Calculations on B4P3As in P3m1 (+1.2% shear strain between [11-20] and [1-100]) with DFT (PBEsol) (remark: without LO-TO splitting) yield a top zone-centre optical mode of 786 cm^-1.
With r2SCAN meta-GGA, we obtain for hexagonal MgZr2Cu6 in P6/mmm, hexagonal an intraband plasma frequency of 4.74 eV, an rms Fermi velocity ⟨v_F²⟩^(1/2) of 4.86 ×10⁵ m/s, a product of resistivity and mean free path of 11.4 ×10⁻¹⁶ Ω m², an ω_p,min of 4.15 eV, a highest plasma frequency ω_p in any direction of 5.76 eV and a best-axis ρλ of 7.69 ×10⁻¹⁶ Ω m².
With HSE06 hybrid DFT, we obtain for monoclinic BaBiO3 in C2/m a theoretical band gap of 0.92 eV.
With r²SCAN+SOC, we obtain for ZnIn3AsTe4 in P1 (remark: The undoped crystal's own electrons and holes change the coefficient by 10 μV/K or more up to 10¹⁸ per cm³ at 900 K, and the second set's often at heavier doping and lower temperature too. Those values hang on the gap, and on giving electrons and holes the same relaxation time. r2SCAN usually makes a gap too narrow. HSE06 gives these bands a gap of 1.20 eV) a largest principal value of the undoped σ/τ tensor at 600 K of 0.00040 ×10¹⁸ per Ω m s, a largest principal value of the undoped σ/τ tensor at 900 K of 0.014 ×10¹⁸ per Ω m s, a second-largest eigenvalue of the σ/τ tensor at zero doping and 600 K of 0.00039 ×10¹⁸ per Ω m s, a second-largest eigenvalue of the σ/τ tensor at zero doping and 900 K of 0.014 ×10¹⁸ per Ω m s, an intrinsic conductivity per relaxation time σ/τ at 600 K along the least conductive axis of 0.00036 ×10¹⁸ per Ω m s and an intrinsic conductivity per relaxation time σ/τ at 900 K along the least conductive axis of 0.013 ×10¹⁸ per Ω m s.
With r2SCAN meta-GGA, we obtain for rhombohedral ZnThN2 in R-3m, rhombohedral a conduction-band effective mass of 0.87 m_0.
Calculations on a Zr-on-Ca antisite in orthorhombic CaZrO3 in Pnma, orthorhombic (in the growth that favours it most) with r²SCAN with HSE06 band edges (remark: further charges may be stable) yield a charge-state +2 formation energy (E_F at the VB maximum) of -8.31 eV, a charge-state +1 formation energy (E_F at the VB maximum) of -3.39 eV and a charge-state 0 formation energy (E_F at the VB maximum) of 2.11 eV.
With r²SCAN+rVV10, we obtain for ScPO4(100) (zircon structure) covered by Cu(111) (remark: this method failed a lab check: a work of adhesion's change between two substrates) an interface separation energy of 0.66 J/m2, an effective work of adhesion min(W_sep, 2γ_metal) of 0.66 J/m2 and a contact angle (CA) of 130 °.
With r2SCAN meta-GGA, we obtain for orthorhombic NiSi in Pmmn, orthorhombic (at 600 K) a cubic anharmonic force as a percentage of the harmonic force at classical thermal displacements of 24, a four-phonon percentage of the total scattering rate of heat-carrying phonons of 14 and an off-diagonal contribution to lattice thermal conductivity in percent of 2.
Calculations on tetragonal Rb2UO4 in I4/mmm, tetragonal with r²SCAN+U yield a volume per atom of 19.0 A^3/atom.
With HSE06 hybrid DFT, we obtain for triclinic KMn2O4 in P-1, triclinic a theoretical direct band gap of 2.22 eV.
Calculations on K3La2YTe6 in C2/m with DFT (PBEsol) yield a S-wave velocity of the polycrystalline material of 1.848 km s⁻¹, a Debye temperature derived from elastic moduli of 184.2 K and a hole conductivity effective mass (directional harmonic mean) of 0.410 m_0.
With rMS-RPBEl, we obtain for cubic V3W5 in Im-3m, cubic a formation enthalpy of -0.11 eV atom⁻¹.
Calculations on a (31-42)-oriented rhombohedral CoSc7Cl12 surface in R-3, rhombohedral (outermost layer Sc, subsurface CoSc5Cl12, from the bulk band edges) with r2SCAN meta-GGA yield a surface IP of 3.62 eV.
With r2SCAN meta-GGA, we obtain for LiSnF5 in C2/c an effective hole mass 5° away from the [101] direction of 9.7 m_0, a hole effective mass along the b axis of 14 m_0 and an effective hole mass 7° away from the [10−1] direction of 47 m_0.
Calculations on monoclinic NaFeS2 in C2/m, monoclinic with r²SCAN+rVV10 (remark: has imaginary modes) yield a most negative phonon frequency of -29 cm^-1, a maximum phonon frequency of 411 cm^-1 and a highest zone-center longitudinal optical phonon frequency of 410 cm^-1.
With r²SCAN+rVV10, we obtain for triclinic PdS6Br2 in P-1, triclinic (+0.5% uniaxial strain along [001]) a volume per atom of 23.6 A^3/atom.
With r2SCAN meta-GGA, we obtain for a neutral Ti monovacancy (site 2 of 3) in monoclinic HfTi3VN5 in Cm, monoclinic (30-atom cell) an average outward breathing displacement of the defect's nearest neighbours of 0.083 angstrom and a largest host-atom relaxation distance of 0.134 angstrom.
Calculations on orthorhombic Nb5Mo in Cmmm, orthorhombic with r2SCAN meta-GGA yield an occupation n_4d per Nb atom of 4.2, an occupied Nb 4d band center relative to the Fermi level of -1.74 eV, an occupation n_4d per Mo atom of 5.3 and an occupied Mo 4d band center relative to the Fermi level of -1.88 eV.
With r²SCAN+rVV10, we obtain for the P6_3/mmc Os(0001)/I4/mmm K2HgO2(110) interface (remark: this method failed a lab check: work of separation) a work of separation per unit area of 1.73 J/m2.
Calculations on YHf2Ru3 in P-3m1 with r2SCAN meta-GGA yield a bulk modulus B_0 of 176 GPa.
With HSE06 hybrid DFT, we obtain for a (101)-oriented tetragonal BaLa2ZnS5 surface in I4/mcm, tetragonal (outermost layer a half-occupied layer of S, subsurface S and La, from the bulk band edges) a surface electron affinity (EA) of 3.87 eV.
With r2SCAN meta-GGA, we obtain for the (010) surface of AgAuF5 in P-1 (ending in half a plane of Au over F) an out-of-plane displacement of outer gold atoms (positive away from the slab centre) of -0.64 angstrom.
With WC, we obtain for trigonal SrCa2P2 in P-3m1, trigonal a hole conductivity effective mass (directional harmonic mean) of 0.661 m_0.
With HSE06 hybrid DFT, we obtain for tetragonal Zr3CuZn2 in P4/mmm, tetragonal (on the lattice of Ti3CuZn2) a lowest ω_opt(Γ) (< 0 if imaginary) of 100.8 cm^-1.